DFT results

Q: What does r2SCAN give for Ba3LaInW2O12 (R3m)?
A: The EFG Vzz (La) is -4.78 ×10²¹ V/m², the asymmetry parameter η of the La EFG tensor is 0.00, the La NQCC (absolute value) is 23.8 MHz, the highest-frequency La NQR line is 5.10 MHz, the EFG Vzz (In) is -0.98 ×10²¹ V/m² and the asymmetry parameter η of the In EFG tensor is 0.00.